DFT results

[DFT-r2SCAN] YbRuB4 in Pbam: mean Bader effective charge QB of Yb = 1.57 e, mean Bader effective charge QB of Ru = 0.09 e, mean Bader effective charge QB of B = -0.41 e